{"formula": "Ca2GaBi4", "sg": "I4/mmm", "xc": "r2SCAN+rVV10", "optical dielectric constant (real part, 633 nm)": -14, "imaginary part of the dielectric function at 633 nm": 15}
{"formula": "Zr5AgSb3", "sg": "P6_3/mcm", "xc": "r2SCAN", "optical dielectric constant (real part, 633 nm)": 1.8, "imaginary part of the dielectric function at 633 nm": 20}
{"formula": "CoSn8", "sg": "P-62m", "xc": "r2SCAN", "optical dielectric constant (real part, 633 nm)": -23, "imaginary part of the dielectric function at 633 nm": 38}
{"formula": "La2FeAgN", "sg": "P4/mmm", "xc": "r2SCAN", "optical dielectric constant (real part, 633 nm)": 1.8, "imaginary part of the dielectric function at 633 nm": 15}
{"formula": "MgAuZn3", "sg": "P2_1/m", "xc": "r2SCAN", "optical dielectric constant (real part, 633 nm)": -24, "imaginary part of the dielectric function at 633 nm": 26}
{"formula": "TmAu3", "sg": "Pmmn", "xc": "r2SCAN", "optical dielectric constant (real part, 633 nm)": -9.5, "imaginary part of the dielectric function at 633 nm": 17}
{"formula": "Fe9ZnGe2", "sg": "I4/mmm", "xc": "r2SCAN", "optical dielectric constant (real part, 633 nm)": -3.5, "imaginary part of the dielectric function at 633 nm": 19}
{"formula": "Pt2B", "sg": "Pnma", "xc": "r2SCAN", "optical dielectric constant (real part, 633 nm)": 2.1, "imaginary part of the dielectric function at 633 nm": 18}